Computed values

K2MoO3S (C2/m) by r2SCAN → ΔE(VB1–VB2) 0.22 eV
Ag2CdIBr3 (P1) by r2SCAN+rVV10 → ΔE(VB1–VB2) 0.02 eV
HoNi4P2 (P42/mnm) by r2SCAN → shear modulus G 85.3 GPa, elastic modulus 222 GPa, Poisson ratio 0.30, crystal density 8.69 g/cc, bulk modulus 185 GPa, universal anisotropy factor AU 0.21
RbCaBr3 (Pnma) by r2SCAN → calculated band-gap energy 5.08 eV
Ag5BiF8 (I-4) by r2SCAN → dominant Raman mode frequency 68 cm^-1, area percentage of the strongest Raman peak 20, scattering efficiency of the strongest Raman line 55 ×10⁻⁹ per cm per sr, Raman efficiency (total) 270 ×10⁻⁹ per cm per sr, average high-frequency dielectric constant ε∞ 3.83
C14H21NO4 (P-1) by r2SCAN+rVV10 → effective mass of holes in the a direction 5.3 m0, effective hole mass along a direction 8 degrees from the crystallographic b axis 22 m0
CaLa2IrO6 (P-1) by r2SCAN → maximum atomic magnetic moment μ_max 0.45 Bohr magnetons, saturation magnetization 0.00 T, lowest energy among non-FM spin configurations, referenced to FM -6 meV per magnetic atom
Cu5Au6Ga (Immm) by r2SCAN → ε2 at 0.5 eV excluding the intraband (Drude) term 60, ε2 at 0.75 eV excluding the intraband (Drude) term 33, ε2 at 1 eV excluding the intraband (Drude) term 13, ε2 at 1.25 eV excluding the intraband (Drude) term 6.5, ε2 at 1.5 eV excluding the intraband (Drude) term 3.9, ε2 at 2 eV excluding the intraband (Drude) term 4.7